{"formula": "LuIrAl", "sg": "P6̄2m", "case": "-2.4% biaxial strain in the (0001) plane", "xc": "HSE12s+SOC", "calculated band gap [eV]": 0.00}